S on P's site in Cu4SiP8 in I41/a (site 16f at 0.09 0.14 0.37, in the growth that favours it most) was studied in r²SCAN with HSE06 band edges, where its formation energy with the Fermi level at midgap equals 1.20 eV.